First-principles data

r2SCAN run on orthorhombic NbIr2 [No. 63] finished: cell volume = 183.9 Å³, number of atoms in the cell = 12
PBEsol run on Si2CGe [R3m] finished: cell volume (hexagonal axes) = 191.8 Å³, number of formula units Z = 3
PBE+D3(BJ) run on trigonal HfTi2S5Se [No. 156] finished: cell volume = 177.5 Å³, number of formula units Z = 1
r2SCAN run on orthorhombic Eu2Si5N8 [No. 31] finished: cell volume = 361.5 Å³, number of atoms in the cell = 30
r2SCAN run on cubic Laves phase LaAl2 [Fd-3m] finished: cell volume (24 atoms) = 538.1 Å³
r2SCAN run on Ba3(O2)4 [I4/mmm] finished: cell volume = 398.9 Å³, number of atoms in the cell = 22
PET-OMat-S (machine-learned potential) run on Ba3Al2GeSi [C2/c] finished: cell volume (Z = 4) = 899.1 Å³, volume per atom = 32.11 Å³
PET-OMAD-S (machine-learned potential) run on hexagonal Ca2PdCuP2 [No. 187] finished: cell volume (Z = 1) = 112.4 Å³